DFT results

Task: estimate the r2SCAN+rVV10 result for a (0 1 0) slab of BiInS2 (Pmc21).
Answer: surface energy σ 0.40 J/m²

Q: What does r²SCAN give for YMg9Cu3 (C2/m)?
A: The unscreened free-carrier plasma energy ħω_p is 4.69 eV, the smallest principal value of unscreened ħω_p is 4.46 eV, the lowest volume plasmon energy Ep is 11.39 eV, the negative of the ratio of the real to the imaginary part of the permittivity at 633 nm is 0.70, the solar absorptance αs (opaque) is 25 % and the T_vis of a 10 nm film is 23 %.

Q: What does PBE0 give for Hf on Al's site next to Zr on Al's site in alpha-Al2O3 (R-3c)?
A: The Eb (positive if bound) for Hf_Al⁺ + Zr_Al⁺ -> (Hf_Al–Zr_Al)²⁺ is -0.34 eV, the Eb (positive if bound) for Hf_Al⁺ + Zr_Al⁰ -> (Hf_Al–Zr_Al)⁺ is 0.68 eV, the Eb (positive if bound) for Hf_Al⁰ + Zr_Al⁰ -> (Hf_Al–Zr_Al)⁰ is 1.61 eV, the Eb (positive if bound) for Hf_Al⁰ + Zr_Al⁻ -> (Hf_Al–Zr_Al)⁻ is 2.21 eV and the Eb (positive if bound) for Hf_Al⁻ + Zr_Al⁻ -> (Hf_Al–Zr_Al)²⁻ is 1.85 eV.

Task: estimate the HSE06 + spin-orbit coupling result for holes in tetragonal CsAuCl3 perovskite (I4/mmm).
Answer: Seebeck coefficient S at room temperature and doping concentration 1e+18 cm⁻³ 487 μV K⁻¹, Seebeck coefficient S at room temperature and doping concentration 1e+19 cm⁻³ 293 μV K⁻¹, Seebeck coefficient S at room temperature and doping concentration 1e+20 cm⁻³ 125 μV K⁻¹ and Seebeck coefficient S at room temperature and doping concentration 1e+21 cm⁻³ 31 μV K⁻¹

Q: What does r2SCAN+rVV10 give for P-4m2 HgCdTe2(100) [zincblende (110)] on Pbam Bi2Al4O9(100)?
A: The interfacial work of separation is 0.15 J/m², the shortest nearest-neighbour distance across the interface is 3.40 Å and the interface dipole potential step ΔV is 0.03 eV.

Task: estimate the r²SCAN result for Ta5Ge3 (I4/mcm).
Answer: Tc (μ* = 0.10) 1.3 K and Tc (μ* = 0.16) 0.32 K

Task: estimate the r²SCAN result for Nb2CoSi2 (Immm).
Answer: color coordinate L* 77, a* 0.00, CIELAB b* 4 and C* 4

Task: estimate the r²SCAN result for CaTiB4 (P6/mmm).
Answer: bulk resistivity at room temperature 14.9 uOhm cm

Q: What does r2SCAN+rVV10 with HSE06 band edges give for a WC-type MoP(0001) contact to cubic SrF2(111) (remark: this method failed a lab check: a barrier's change between two metals on one substrate)?
A: The n-type Schottky barrier height is 2.28 eV and the p-type Schottky barrier height is 6.79 eV.

Task: estimate the r²SCAN result for Cs2AcF5 (Pnma).
Answer: compression modulus 30 GPa

Task: estimate the r²SCAN result for La5Ru3Al2 (I213).
Answer: volume 24.6 Å³ per atom

Q: What does r2SCAN+rVV10 give for NiCoSe4 (C2/m)?
A: The calculated monolayer bandgap Eg is 0.00 eV.

Q: What does r2SCAN+rVV10 give for Sr2CaGaO (P4/mmm)?
A: The ħω_p is 2.52 eV, the √⟨v_F²⟩ is 4.39 ×10⁵ m/s, the ρ0λ product is 37.4 ×10⁻¹⁶ Ω m², the smallest intraband plasma frequency is 2.33 eV, the plasma frequency along the direction where it is highest is 2.87 eV and the ρ0λ along the best axis is 28.9 ×10⁻¹⁶ Ω m².

Q: What does r2SCAN with HSE06 band edges give for N on O's site in BaPr2Sc2O7 (P42/mnm) (site 8j at 0.31 0.31 0.29) (remark: further charges may be stable)?
A: The E_ZPL (electron capture, initial charge 0) is 3.02 eV.

Task: estimate the HSE06 + spin-orbit coupling result for holes in Ag3PO4 (P-43n).
Answer: Seebeck coefficient S at T = 900 K and doping concentration 1e+18 cm⁻³ 789 μV K⁻¹, Seebeck coefficient S at T = 900 K and doping concentration 1e+19 cm⁻³ 591 μV K⁻¹, Seebeck coefficient S at T = 900 K and doping concentration 1e+20 cm⁻³ 393 μV K⁻¹ and Seebeck coefficient S at T = 900 K and doping concentration 1e+21 cm⁻³ 200 μV K⁻¹

Task: estimate the r2SCAN with HSE06 band edges result for a Co atom occupying an Y lattice site in YVO4 (Cmcm).
Answer: trap level Et − Ev (2−/−) 4.60 eV

Q: What does r²SCAN give for CuAg9 (Pmmm)?
A: The formation enthalpy is 0.04 eV/atom.

Task: estimate the MACE-MPA-0 (machine-learned potential) result for Hf3NbCN3 (Pmmm).
Answer: formation enthalpy -1.46 eV/atom

Q: What does r²SCAN give for Co3CuAl4 (Pmmm)?
A: The volume is 11.8 Å³ per atom.

Q: What does r²SCAN give for CrNi5 (Cmmm)?
A: The shear modulus G is 103 GPa, the E is 264 GPa, the Poisson's ratio is 0.28, the ρ_calc is 8.82 g/cm^3, the hydrostatic bulk modulus is 196 GPa and the universal anisotropy index A^U is 0.97.

Task: estimate the LDA result for SnIn4Se7 (P-3m1).
Answer: volume 24.0 Å³ per atom

Task: estimate the r2SCAN+rVV10 result for PtTe2S6 (C2/m).
Answer: compression modulus 27 GPa

Task: estimate the r²SCAN result for CeGdOs2P2O2 (P4mm).
Answer: Fermi-level DOS including spin-orbit effects 0.56 per eV per atom

Q: What does PET-OMat-S (machine-learned potential) give for ordered In0.5Al0.25Ga0.25As0.5Sb0.5 (Pm)?
A: The Voigt–Reuss–Hill shear modulus is 25.82 GPa, the isotropic Young's modulus in the Voigt–Reuss–Hill (VRH) scheme is 65.50 GPa, the νH is 0.268, the empirically estimated Vickers hardness is 3.900 GPa, the speed of sound (longitudinal, polycrystalline) is 4.027 km s⁻¹ and the polycrystalline transverse sound velocity is 2.267 km s⁻¹.